At the r2SCAN meta-GGA level, zinc hydride (I-42d) shows a volume of the conventional unit cell of 143.5 Å³ and a number of formula units Z of 4.
At the r2SCAN meta-GGA level, CeRhGe3 (I4mm) shows a volume of the conventional unit cell of 195.0 Å³ and a number of formula units Z of 2.